DFT results

[r²SCAN] Zr2AgTeO8 (C2/m, no. 12): hole mass (at 11° from the normal to the ab plane) = 0.89 m_e, hole mass (at 11° from a) = 2.2 m_e, hole mass (along b) = 2.6 m_e
[r²SCAN] CaRu4Ge6 (I-42m): interband ε2 (3 eV) = 18, interband ε2 (5 eV) = 11